With PET-OMAD-S (machine-learned potential), we obtain for trigonal Ba3STe2 (P-3m1) a lowest zone-centre optic mode frequency (negative when imaginary) of 53.61 cm-1, a direction-averaged CLTE at room temperature of 12.49 10⁻⁶/K, an in-plane (⊥ c) coefficient of linear thermal expansion at room temperature of 29.32 10⁻⁶/K, a linear thermal expansion coefficient parallel to the c axis at room temperature of -21.17 10⁻⁶/K, a Gruneisen gamma at room temperature of 1.206 and a C_p at room temperature of 148.80 J/(mol K).